Computed values

At the DFT-PBEsol level, Ga4AsPSb2 in I-4 (+1.5% uniaxial strain along [100]) shows a lowest zone-center optical phonon frequency (negative if imaginary) of 63.35 1/cm.
According to WC, Cd1 Pb2 Sn1 Te4 in P2/m has a formation energy of -0.34 eV per atom.
According to DFT-r2SCAN, Au1 P1 Se2 Y4 in P2/m has a Fermi-level DOS including spin-orbit effects of 0.49 per eV per atom.
At the DFT-PBEsol level, Be2 Br6 Cs1 K1 in Cm (biaxially strained by +0.75% in the (100) plane) shows a V/N of 31.7 Å³/atom.
According to DFT-r2SCAN, the Li1 Nd2 Si2 (310) surface in P4/mbm has a workfunction of 3.27 eV.
At the DFT-r2SCAN level, In5 Zn3 in Cmmm shows a Zn 3d partial density of states at the Fermi level per eV per Zn atom of 0.008, an In 5s partial density of states at the Fermi level per eV per In atom of 0.11 and an In 5p partial density of states at the Fermi level per eV per In atom of 0.35.
At the DFT-r2SCAN level, Ca1 Cu2 S4 Si1 in I-42m shows a dν/dP of the highest-wavenumber mode of 10.0 cm-1/GPa, a mode gamma of the highest-energy phonon of 1.13, a lowest mode Grüneisen parameter γi, excluding modes below 50 cm-1 of -1.6 and a volumetric elastic modulus of 58 GPa.
According to DFT-r2SCAN, As1 In8 in I4/mmm has an average Bader charge of In of 0.10 e and an average Bader charge of As of -0.77 e.